DFT results

We ran r2SCAN with HSE06 band edges on nitrogen-site carbon in Sr2ZnN2 (space group #139) (in the growth that favours it most) (remark: further charges may be stable) and found that its midgap formation energy is 2.77 eV.
We ran r2SCAN with HSE06 band edges on oxygen-site fluorine in ordered Hf0.5Zr0.5O2 (space group #2) (site 2i at 0.43 0.17 0.34, in the growth that favours it most) (remark: further charges may be stable) and found that its midgap formation energy is -1.56 eV.
We ran r2SCAN with HSE06 band edges on N on S's site in K3VO3S (space group P21/m) (in the growth that favours it most) and found that its midgap formation energy is 2.63 eV.
We ran r2SCAN with HSE06 band edges on Cu vacancy in CuZn3InS5 (space group P1) (site 1a at 0 0 0, in the growth that favours it most) and found that its midgap formation energy is 0.11 eV.
We ran r2SCAN+rVV10 with HSE06 band edges on magnesium-site scandium in AgMg2AlSe4 (space group #121) (in the growth that favours it most) (remark: further charges may be stable) and found that its midgap formation energy is 1.10 eV.
We ran r2SCAN with HSE06 band edges on a native oxygen interstitial in fergusonite YNbO4 (space group #15) (in the growth that favours it most) and found that its midgap formation energy is 2.57 eV.
We ran r2SCAN+rVV10 with HSE06 band edges on selenium-site fluorine in ε-GaSe (site 2g at 0 0 0.35, in the growth that favours it most) and found that its midgap formation energy is 1.66 eV.
When a native hydrogen interstitial in NaPO3NH3 (space group #173) (in equilibrium with the phases into which the crystal would decompose) is calculated with r2SCAN with HSE06 band edges, the midgap formation energy is 1.41 eV.
When oxygen-site fluorine in Mg2Ti3O8 (space group #186) (site 6c at 0.16 0.84 0.27, in the growth that favours it most) is calculated with r2SCAN with HSE06 band edges (remark: further charges may be stable), the midgap formation energy is -1.37 eV.
We ran r2SCAN with HSE06 band edges on a hydrogen interstitial in α-quartz-type GaAsO4 (in the growth that favours it most) (remark: further charges may be stable) and found that its midgap formation energy is 0.45 eV.
We ran r2SCAN with HSE06 band edges on carbon-site boron in antifluorite Mg2C (in the growth that favours it most) and found that its midgap formation energy is 1.82 eV.
When a chlorine antisite on the oxygen site in BaCl2·H2O (space group #62) (in the growth that favours it most) is calculated with r2SCAN with HSE06 band edges, the midgap formation energy is 2.08 eV.
We ran r2SCAN+rVV10 with HSE06 band edges on tellurium-site fluorine in rocksalt BaTe (in the growth that favours it most) and found that its midgap formation energy is 0.16 eV.
We ran r2SCAN with HSE06 band edges on Sb on Si's site in Ru2Si3 (space group Pbcn) (site 8d at 0.13 0.4 0.4, in the growth that favours it most) (remark: further charges may be stable) and found that its midgap formation energy is 1.09 eV.
We ran r2SCAN with HSE06 band edges on interstitial H in YCoO3 (space group Pnma) (in equilibrium with the phases into which the crystal would decompose) (remark: further charges may be stable) and found that its midgap formation energy is 0.97 eV.
When a hydrogen interstitial in Sb2S6O21 (space group #2) (in the growth that favours it most) is calculated with r2SCAN+rVV10 with HSE06 band edges, the midgap formation energy is 0.99 eV.
We ran r2SCAN+rVV10 with HSE06 band edges on F on Se's site in Cd4TeSe3 (space group P-43m) (in the growth that favours it most) and found that its midgap formation energy is 0.77 eV.
We ran r2SCAN with HSE06 band edges on zinc-site lithium in ordered Cd0.25Zn0.75S (space group #215) (in the growth that favours it most) (remark: further charges may be stable) and found that its midgap formation energy is 0.00 eV.
When a barium vacancy in Ba2GaGeN (space group #11) (site 2e at 0.19 0.25 0.38, in the growth that favours it most) is calculated with r2SCAN+rVV10 with HSE06 band edges, the midgap formation energy is 2.72 eV.